Computed values

With DFT (r2SCAN), we obtain for MgIr2In (Fm-3m) a density of states within about 0.2 eV of the Fermi level of 0.268 states/eV per atom and a mean Fermi velocity of 9.691 10⁵ m/s. Calculations on a Zr_Sr center in Sr2ZrO4 (Pbam) with r2SCAN with HSE06 band edges (remark: further charges may be stable) yield a zero phonon line (hole capture at charge +1) of 4.39 eV, a relaxation energy (hole capture at charge +1) of 1.04 eV, a mean phonon energy (hole capture at charge +1) of 60 meV, a lower bound on the Huang Rhys factor (hole capture at charge +1) of 17.3, a classical barrier to nonradiative capture (hole capture at charge +1) of 2.69 eV and an emission peak if radiative (hole capture at charge +1) of 3.35 eV. With GW (G0W0@r2SCAN), we obtain for Sr2HoNbO6 (P21/c) (remark: 4f levels left out) a computed band gap of 5.43 eV. Calculations on C13H12S2 (P2_12_12) with r2SCAN+rVV10 yield an electron mass (along b) of 3.3 m_e, an electron mass (along a) of 4.1 m_e and an electron mass (along c) of 8.4 m_e. With DFT (LDA), we obtain for a 2D form of WMo3Se4Te4 (Cm) (2-layer slab) a computed band gap of 0.88 eV. Calculations on Lu3SnC (Pm-3m) with DFT (r2SCAN) yield a phonon energy below which half of the resistivity at 77 K lies of 11 meV. With DFT (r2SCAN), we obtain for Ba4In2Se5 (R-3m) a density of 5.13 g/cm³, an energy above competing phases of 35 meV/atom and a cohesive energy of 4.15 eV/atom. Calculations on Ti4Ag3 (I4/mmm) with DFT (r2SCAN) yield an interband ε2 (0.5 eV) of 46, an interband ε2 (0.75 eV) of 35, an interband ε2 (1 eV) of 28, an interband ε2 (1.25 eV) of 33, an interband ε2 (1.5 eV) of 32 and an interband ε2 (2 eV) of 28.